Simulation summary

At the r²SCAN and r²SCAN+rVV10 level, tungsten diselenide in No. 187 shows a largest Pockels coefficient of 0.23 pm/V, a largest n3r of 12.7 pm/V and a largest n3r over the permittivity along the field of 0.89 pm/V.

At the r2SCAN level, AlTa$_{3}$(PO$_{4}$)$_{6}$ in No. 146 shows a largest Pockels coefficient of 1.23 pm/V, a largest n3r of 6.36 pm/V and a largest n3r over the permittivity along the field of 0.70 pm/V.

According to r²SCAN and r²SCAN+rVV10, ZnInGaTe$_{2}$Se$_{2}$ in No. 5 has a largest Pockels coefficient of 5.90 pm/V, a largest n3r of 129 pm/V and a largest n3r over the permittivity along the field of 12.0 pm/V.

According to r2SCAN, MgAu$_{2}$(SO$_{4}$)$_{4}$ in No. 43 has a largest Pockels coefficient of 1.14 pm/V, a largest n3r of 8.16 pm/V and a largest n3r over the permittivity along the field of 1.24 pm/V.

At the r2SCAN level, niobium nitride in No. 109 shows a largest Pockels coefficient of 2.10 pm/V, a largest n3r of 217 pm/V and a largest n3r over the permittivity along the field of 9.03 pm/V.

At the r2SCAN level, CaGeS2 in Pmc21 shows a largest Pockels coefficient of 7.66 pm/V, a largest n3r of 170 pm/V and a largest n3r over the permittivity along the field of 6.34 pm/V.

At the r2SCAN level, Sr$_{2}$GaAlS$_{5}$ in No. 36 shows a largest Pockels coefficient of 1.38 pm/V, a largest n3r of 16.9 pm/V and a largest n3r over the permittivity along the field of 1.26 pm/V.

At the r2SCAN level, Zn3SeS2 in Cc shows a largest Pockels coefficient of 2.31 pm/V, a largest n3r of 31.9 pm/V and a largest n3r over the permittivity along the field of 3.59 pm/V.